Simulation summary

Task: estimate the DFT (PBEsol) result for K2CeCuAgS4 (Cm).
Answer: unit cell volume (Z = 2) 409.5 Å³

Task: estimate the DFT (PBE) result for Zn4InScO7 (P63/mmc).
Answer: unit cell volume (Z = 2) 334.3 Å³

Q: What does r2SCAN meta-GGA give for Fe2Ga3Ge (Fd-3m)?
A: The unit cell volume (Z = 16) is 1346 Å³ and the volume per atom is 14.02 Å³.

Q: What does r2SCAN meta-GGA give for Cr3GaB4 (Pmmm)?
A: The unit cell volume is 70.64 Å³, the number of formula units Z is 1 and the volume per atom is 8.830 Å³.

Q: What does PET-OMAD-S (machine-learned potential) give for δ-HAlO2 (Pmn21)?
A: The unit cell volume (Z = 2) is 56.10 Å³.

Task: estimate the r²SCAN+rVV10 result for C9H11CuNO3 (P-1).
Answer: unit cell volume (Z = 2) 455.0 Å³

Task: estimate the r2SCAN meta-GGA result for BaMg2AuAg (Fmm2).
Answer: unit cell volume (Z = 4) 517.2 Å³

Q: What does r2SCAN meta-GGA give for LiLa2ReO6 (P21/c)?
A: The unit cell volume is 250.0 Å³, the number of formula units Z is 2 and the volume per atom is 12.50 Å³.